Calculated properties

yttrium oxyorthogermanate in C2/c, temperature: 300; Boltzmann equation in r2SCAN; r2SCAN direction-averaged lattice thermal conductivity κL at 300 K: 3.2 W/mK; r2SCAN BTE phonon thermal conductivity κph in the direction of poorest heat conduction at 300 K: 3.02 W/mK; lattice thermal conductivity anisotropy ratio κ_max/κ_min at 300 K (BTE, r2SCAN): 1.11; average phonon linewidth-to-frequency ratio at 300 K from the Boltzmann transport equation with r2SCAN: 2.17 %; coherence fraction κC/(κP + κC) at 300 K from r2SCAN BTE calculations: 16.74 %
Hf4CN3 in R-3m; r²SCAN; formation energy from the elements: -1.72 eV atom⁻¹
copper monoxide in P42/mmc; r2SCAN+rVV10; average DOS within approximately ±0.2 eV of the Fermi level: 0.553 states/eV per atom; Fermi-surface average of vF: 2.975 10⁵ m/s
ZrNbAs in I4/mmm; r²SCAN; formation energy from the elements: -0.95 eV atom⁻¹